Computed values

- NaW2O5(AsO4) in P212121, vacancy on the O sublattice (V_O), 4a position with (x, y, z) = (0.1, 0.75, 0.2): HSE06 (remark: further charges may be stable) (2+/0) defect level above the top of the valence band 2.49 eV, (2+/0) defect level below the bottom of the conduction band 0.73 eV
- RbLiThS3 in Cmcm: r2SCAN+rVV10 average electron effective mass 1.00 m_0
- FeInIrS5 in C2/m: r2SCAN+rVV10 theoretical density 5.54 g/cm3, formation energy ΔEcp relative to the most competing phases 96 meV/atom, cohesive energy per atom 4.34 eV per atom
- sodium hydrogen phosphoramidate in P63, conduction electrons: r2SCAN with spin–orbit coupling Seebeck coefficient (1e+18 cm⁻³ doping, 300 K) -406 uV/K, Seebeck coefficient (1e+19 cm⁻³ doping, 300 K) -215 uV/K, Seebeck coefficient (1e+20 cm⁻³ doping, 300 K) -69 uV/K